Calculated properties

With PBEsol, we obtain for Sc$_2$Mg (#139) a total magnetic moment per formula unit of 0.9 μB.
With r2SCAN, we obtain for AgPbMgF7 (Imma) a total magnetic moment per formula unit of 0.00 μB.
Calculations on Y3Mn3Te8 (R-3m) with PBE yield a total magnetic moment per formula unit of 4.00 μB.
With r2SCAN, we obtain for SmRu2Si2 (I4/mmm) (remark: other calculations of this phase find no net moment) a total magnetic moment per formula unit of 5.76 μB.
Calculations on As$_2$TeO$_8$ (#14) with HSE06 yield a total magnetic moment per formula unit of 0.00 μB.
With r2SCAN, we obtain for BaFe$_2$V$_2$O$_8$ (#1) (remark: another spin order may be lower) a total magnetic moment per formula unit of 8.00 μB.
With r2SCAN+rVV10, we obtain for KSi$_2$N$_3$ (#44) a total magnetic moment per formula unit of 0.00 μB.
Calculations on RuBC (P-6m2) with LDA yield a total magnetic moment per formula unit of 0.00 μB.
With r2SCAN, we obtain for Sr$_3$ZrSe$_5$ (#15) a total magnetic moment per formula unit of 0.00 μB.
Calculations on Sc3AsO6 (I213) with r2SCAN+D4 yield a total magnetic moment per formula unit of 0.00 μB.
With r2SCAN, we obtain for Pu4LuCo3 (I4/mcm) (remark: doubtful; another spin order may be lower) a total magnetic moment per formula unit of 20.94 μB.
Calculations on Sr2LaN2 (P-3m1) with optB86b-vdW yield a total magnetic moment per formula unit of 0.00 μB.
With r2SCAN+U, we obtain for Ni3MnFe2O8 (R-3m) a total magnetic moment per formula unit of 1.00 μB.
Calculations on shandite-type Co$_3$In$_2$S$_2$ with r2SCAN yield a total magnetic moment per formula unit of 0.00 μB.
Calculations on MnFe$_2$Pt (#139) with LDA (remark: not the ground state) yield a total magnetic moment per formula unit of 8.05 μB.
With PBE, we obtain for Li$_2$RhPd (#225) a total magnetic moment per formula unit of 0.00 μB.